{"compound": "KAgSe", "space_group": "P4/nmm", "method": "DFT (LDA)", "unit cell volume (6 atoms) [Å³]": 141.8}
{"compound": "Hf6Mo2WPd3", "space_group": "Cmmm, orthorhombic", "method": "r²SCAN+SOC", "conventional cell volume [Å³]": 433.7, "number of formula units Z": 2, "volume per atom [Å³]": 18.07}
{"compound": "Rh2CuNiAl2", "space_group": "Fmm2, orthorhombic", "method": "DFT-PBEsol", "unit cell volume (24 atoms) [Å³]": 362.2}
{"compound": "In2Ga2P3Sb", "space_group": "Amm2, orthorhombic", "method": "DFT-PBE", "volume of the conventional unit cell [Å³]": 414.4, "number of formula units Z": 2, "volume per atom [Å³]": 25.90}
{"compound": "Ba2FeO3", "space_group": "P-3m1, trigonal", "method": "r²SCAN+U", "unit-cell volume [Å³]": 100.1, "number of formula units Z": 1}
{"compound": "ZrAsF", "space_group": "P-3m1, trigonal", "method": "r²SCAN+rVV10", "conventional cell volume [Å³]": 203.3, "number of formula units Z": 4}
{"compound": "TiGe2O6", "space_group": "C2/c", "method": "DFT (r2SCAN)", "unit cell volume [Å³]": 463.0, "number of formula units Z": 4, "volume per atom [Å³]": 12.86}
{"compound": "Hf2Zr3TaN6", "space_group": "P3m1", "method": "DFT-PBE", "unit-cell volume (12 atoms) [Å³]": 140.6}
{"compound": "NbZn3", "space_group": "P-6m2, hexagonal", "method": "SevenNet-l3i5 (machine-learned potential)", "unit cell volume [Å³]": 63.72, "number of formula units Z": 1}
{"compound": "CuAsTe", "space_group": "P-3m1", "method": "hybrid DFT (HSE06)", "unit cell volume (Z = 2) [Å³]": 150.9, "volume per atom [Å³]": 25.15}
{"compound": "InGa", "space_group": "P-6m2, hexagonal", "method": "SevenNet-l3i5 (machine-learned potential)", "remark": "doubtful: it relaxed to a cell whose proportions differ from the given one's by over 8%", "unit-cell volume (2 atoms) [Å³]": 46.61}
{"compound": "Rb5Ba3WSb3O16", "space_group": "P1, triclinic", "method": "DFT (r2SCAN)", "cell volume (28 atoms) [Å³]": 551.3}
{"compound": "CuPt-ordered InGaP2", "method": "revPBE+D3(BJ)", "cell volume (hexagonal axes) [Å³]": 275.2, "number of formula units Z": 3, "volume per atom [Å³]": 22.94}
{"compound": "LaPt2Zn2", "space_group": "Fmmm", "method": "HSE12", "unit cell volume [Å³]": 392.7, "number of formula units Z": 4}
{"compound": "Ba4SbP", "space_group": "P4/mmm, tetragonal", "method": "r²SCAN+rVV10", "cell volume [Å³]": 247.0, "number of formula units Z": 1, "volume per atom [Å³]": 41.17}
{"compound": "Ca2PdRh", "space_group": "Fm-3m, cubic", "method": "PET-OMat-S (machine-learned potential)", "unit cell volume (Z = 4) [Å³]": 335.4, "volume per atom [Å³]": 20.96}
{"compound": "AgHg2AuO4", "space_group": "P-1, triclinic", "method": "vdW-DF3-opt2", "unit-cell volume [Å³]": 124.4, "number of atoms in the cell": 8}
{"compound": "SnSi2", "space_group": "Fm-3m, cubic", "method": "GFN1-xTB (tight binding)", "volume of the conventional unit cell [Å³]": 261.8, "number of atoms in the cell": 12}
{"compound": "In4AlN2Sb3", "space_group": "R3m, rhombohedral", "method": "DFT (r2SCAN)", "unit cell volume (hexagonal axes, Z = 3) [Å³]": 757.7, "volume per atom [Å³]": 25.26}
{"compound": "Rb2Hg2TeSe", "space_group": "C2/m, monoclinic", "method": "PET-MAD-S 1.6 (machine-learned potential)", "unit cell volume [Å³]": 1041, "number of formula units Z": 4}
{"compound": "BaLi2Te2", "space_group": "I4/mmm, tetragonal", "method": "DFT (LDA)", "conventional cell volume (Z = 2) [Å³]": 265.9, "volume per atom [Å³]": 26.59}
{"compound": "Hf3GeC2", "space_group": "P63/mmc", "method": "DFT (r2SCAN)", "unit cell volume [Å³]": 176.9, "number of atoms in the cell": 12}
{"compound": "NaLiV2Se3S", "space_group": "C2/m, monoclinic", "method": "DFT (r2SCAN)", "conventional cell volume (32 atoms) [Å³]": 554.2}
{"compound": "K2AcLaO4", "space_group": "P2/m", "method": "MACE-MPA-0 (machine-learned potential)", "unit cell volume [Å³]": 159.8, "number of atoms in the cell": 8}